DFT results

Formula & Symmetry & Theory & Remark & Result & lab value \\
\hline
Na3DyBr6 & R3 & r2SCAN+rVV10 & 4f levels left out & hull distance 6 meV per atom; calculated density 3.95 g/cm^3 & - \\
Cs$_{2}$NpBr$_{4}$F$_{2}$ & C2/m, No. 12 & r2SCAN+U & - & hull distance 30 meV per atom; calculated density 4.68 g/cm^3 & - \\
Fr$_{2}$BiCuCl$_{6}$ & Fm$\bar{3}$m, No. 225 & r2SCAN+rVV10 & - & hull distance 4 meV per atom; calculated density 5.40 g/cm^3; energy of formation including the spin-orbit interaction -1.568 eV/atom & - \\
K$_{3}$Mg$_{2}$CdCl$_{9}$ & P$\bar{3}$m1, No. 164 & r2SCAN+rVV10 & - & hull distance 40 meV per atom; cohesive energy E$_{c}$ 3.40 eV/atom; calculated density 2.63 g/cm^3 & - \\
Na2Ni(CO3)2 & R-3 & r2SCAN+U & - & hull distance 6 meV per atom; calculated density 3.34 g/cm^3 & - \\
Pb$_{2}$In$_{3}$SbS$_{8}$ & R3m, No. 160 & r2SCAN+rVV10 & - & hull distance 84 meV per atom; cohesive energy E$_{c}$ 3.57 eV/atom; calculated density 5.01 g/cm^3; energy of formation including the spin-orbit interaction -0.567 eV/atom & - \\
uzonite (tetraarsenic pentasulfide) & - & r2SCAN+rVV10 & - & hull distance 9 meV per atom; cohesive energy E$_{c}$ 3.23 eV/atom; calculated density 3.36 g/cm^3 & density 3.385 g/cm³ (uzonite) \\
KGdF4 & Pnma & DFT (r2SCAN) & - & hull distance 0.0 meV per atom; cohesive energy E$_{c}$ 5.37 eV/atom; calculated density 5.25 g/cm^3 & - \\
CdO (cadmium oxide) & R3m, No. 160 & DFT (r2SCAN) & - & hull distance 84 meV per atom; cohesive energy E$_{c}$ 3.13 eV/atom; calculated density 6.54 g/cm^3 & CdO (cubic, Fm-3m): density 8150 kg/m³ (298 K); CdO (rocksalt, Fm-3m): cohesive energy 3.2 eV per atom \\
NaTlWF$_{6}$ & P$\bar{3}$1c, No. 163 & r2SCAN+U & - & hull distance 31 meV per atom; calculated density 5.21 g/cm^3 & - \\
Li$_{2}$NbBr$_{6}$ & R$\bar{3}$, No. 148 & r2SCAN+rVV10 & - & hull distance 16 meV per atom; cohesive energy E$_{c}$ 3.44 eV/atom; calculated density 4.19 g/cm^3 & - \\
Tl3GeTe3 & P-1 & r2SCAN+rVV10 & - & hull distance 0.0 meV per atom; cohesive energy E$_{c}$ 2.95 eV/atom; calculated density 7.51 g/cm^3; energy of formation including the spin-orbit interaction -0.234 eV/atom & density 7.61 g/cm³ (experimental density, not X-ray) \\
NaDyO2 & I41/amd & DFT (r2SCAN) & 4f levels left out & hull distance 0.0 meV per atom; calculated density 6.69 g/cm^3 & - \\
Na$_{2}$PuBr$_{2}$Cl$_{4}$ & C2/m, No. 12 & r2SCAN+rVV10 & - & hull distance 27 meV per atom; cohesive energy E$_{c}$ 3.54 eV/atom; calculated density 3.82 g/cm^3; energy of formation including the spin-orbit interaction -1.980 eV/atom & - \\
ScInO$_{2}$Cl$_{2}$ & Pmm2, No. 25 & r2SCAN+rVV10 & - & hull distance 52 meV per atom; cohesive energy E$_{c}$ 5.02 eV/atom; calculated density 3.85 g/cm^3 & - \\
GaC$_{4}$N$_{2}$H$_{4}$Cl$_{3}$ & C2/c, No. 15 & r2SCAN+rVV10 & - & hull distance 205 meV per atom; cohesive energy E$_{c}$ 4.48 eV/atom; calculated density 2.18 g/cm^3 & - \\
β-thallium indium disulfide & - & r2SCAN+rVV10 & - & hull distance 35 meV per atom; cohesive energy E$_{c}$ 3.47 eV/atom; calculated density 5.90 g/cm^3; energy of formation including the spin-orbit interaction -0.639 eV/atom & - \\
ordered Sr$_{0.75}$Ca$_{1.25}$CoFeO$_{6}$ & P1, No. 1 & r2SCAN+U & - & hull distance 64 meV per atom; calculated density 4.94 g/cm^3 & - \\
Ag$_{2}$SiF$_{8}$ & C2/m, No. 12 & DFT (r2SCAN) & - & hull distance 42 meV per atom; cohesive energy E$_{c}$ 3.80 eV/atom; calculated density 4.70 g/cm^3 & - \\
NaCuPO4 & P21/c & r2SCAN+U & - & hull distance 0.0 meV per atom; calculated density 3.94 g/cm^3 & - \\
SrEuGe$_{2}$N$_{4}$ & I$\bar{4}$, No. 82 & DFT (r2SCAN) & - & hull distance 37 meV per atom; cohesive energy E$_{c}$ 4.57 eV/atom; calculated density 6.44 g/cm^3 & - \\
CuCoV$_{4}$O$_{12}$ & P1, No. 1 & r2SCAN+U & - & hull distance 9 meV per atom; calculated density 3.63 g/cm^3 & - \\
LiAuIn$_{2}$Se$_{4}$ & I$\bar{4}$2m, No. 121 & r2SCAN+rVV10 & - & hull distance 63 meV per atom; cohesive energy E$_{c}$ 3.37 eV/atom; calculated density 5.92 g/cm^3; energy of formation including the spin-orbit interaction -0.669 eV/atom & - \\
MnGa$_{2}$AlS$_{6}$ & C2/c, No. 15 & DFT (r2SCAN) & - & hull distance 66 meV per atom; cohesive energy E$_{c}$ 3.91 eV/atom; calculated density 3.59 g/cm^3 & - \\